Calculated properties

Compound	Symmetry	Case	Theory	Remark	Result
Al2BaMg6	P4/mmm	-	r²SCAN	-	hyperbolic spectral bandwidth Δ(ħω) 0.00 eV; ⟨ε2^inter⟩ (800–2500 nm) 40
GeLa2O8Ru	C2	-	r²SCAN	-	ΔE_hull 20 meV per atom; cohesive energy of the solid 5.80 eV atom⁻¹; ρ 5.99 g/cc
Ca3KO6Sb	R-3c	-	HSE06	-	calculated Eg 4.80 eV
bcc elemental iron	-	-	r²SCAN	-	Fe 3d partial density of states at the Fermi level per eV per Fe atom 0.65
AuCuIn2Sb4	P3m1	-	PET-MAD-S 1.6 (machine-learned potential)	without LO-TO splitting	top zone-centre optical mode 143 cm-1
manganous sulfite	P21/c	-	r2SCAN+U	-	elastic constant C44 22.5 GPa; elastic constant C55 20.6 GPa; elastic constant C66 17.8 GPa; elastic constant C15 4.6 GPa; elastic constant C25 1.7 GPa; elastic constant C35 4.2 GPa
Ba3CoTa2O9	P-3m1	-	r2SCAN+U	-	number of electrons in occupied 5p states per Ba atom 5.9; VBM-referenced center of mass of the occupied Ba 5p partial DOS -10.89 eV; number of electrons in occupied 3d states per Co atom 7.2; VBM-referenced center of mass of the occupied Co 3d partial DOS -2.47 eV; number of electrons in occupied 5d states per Ta atom 2.4; VBM-referenced center of mass of the occupied Ta 5d partial DOS -3.91 eV
Ag3SSe3V	R3m	-	r2SCAN + spin-orbit coupling	The undoped crystal's own electrons and holes change the coefficient by 10 μV/K or more up to 10¹⁸ per cm³ at 600 K and up to 10¹⁹ at 900 K, and the second set's often at heavier doping and lower temperature too. Those values hang on the gap, and on giving electrons and holes the same relaxation time. r2SCAN usually makes a gap too narrow. HSE06 gives these bands a gap of 1.53 eV	intrinsic thermopower at 600 K with a scattering rate proportional to the density of states 611 μV K⁻¹; intrinsic thermopower at 900 K with a scattering rate proportional to the density of states 428 μV K⁻¹
MgPd5	Cmmm	+2.4% biaxial strain in the (001) plane	EAM (force field)	-	total energy per atom referenced to zero strain 3.695 meV per atom; ⟨σ∥⟩ (tension positive) 1.384 GPa
Fe2Ni9Rh	P4/mmm	-	r²SCAN	-	ΔEf -0.07 eV atom⁻¹
Br5CaCs2Li	Cmc21	-	r2SCAN+rVV10	-	ΔE_hull 24 meV per atom; cohesive energy of the solid 3.50 eV atom⁻¹; ρ 3.69 g/cc
Cu2In3Y	P6/mmm	-	r²SCAN	-	number of electrons in occupied 4d states per Y atom 2.1; normalized first moment of the occupied Y 4d projected density of states about EF -2.07 eV; number of electrons in occupied 3d states per Cu atom 9.7; normalized first moment of the occupied Cu 3d projected density of states about EF -3.66 eV; number of electrons in occupied 5s states per In atom 1.0; normalized first moment of the occupied In 5s projected density of states about EF -6.71 eV
CuScTiZn	F-43m	-	r²SCAN	-	Bader volume averaged over Sc sites 11.2 Å^3; Bader volume averaged over Ti sites 13.1 Å^3; Bader volume averaged over Cu sites 20.3 Å^3; Bader volume averaged over Zn sites 20.6 Å^3
GeOTi3	Pm-3m	-	r²SCAN	-	ΔEf -1.33 eV atom⁻¹
Al3BC3	P63cm	boron vacancy defect, 4b position, fractional coordinates 1/3, 2/3, 0.26	HSE06	further charges may be stable	acceptor ionization energy (0/−1) 1.23 eV; acceptor level (0/−1) below Ec 1.34 eV; double acceptor level (−1/−2) above Ev 2.10 eV; double acceptor level (−1/−2) below Ec 0.48 eV; triple acceptor level (−2/−3) above Ev 2.22 eV; triple acceptor level (−2/−3) below Ec 0.35 eV
Cd2MgTe3	Cc	tellurium vacancy defect, on the 4a site, fractional coordinates 0.37, 0.08, 0.12	HSE06	further charges may be stable	transition level (+2/0) above Ev 1.20 eV; transition level (+2/0) below Ec 0.95 eV; transition level (0/−2) above Ev 1.99 eV; transition level (0/−2) below Ec 0.16 eV